Crystal & Symmetry & Method & Volume [Å³ per atom] \\
\hline
La4Y2O9 & P-3m1 & r2SCAN+D3(BJ)-ATM & 15.4 \\